Compound; Space group; Functional; Elastic constant C44 [GPa]; Hill-averaged Poisson ratio; Longitudinal wave speed c_L in a polycrystal [km s⁻¹]; Polycrystalline transverse sound velocity [km s⁻¹]; θ_D^el [K]
tetragonal PtRu2Ti3; P4/mmm; MACE-MPA-0 (machine-learned potential); 62.85; 0.393; 4.991; 2.098; 286.3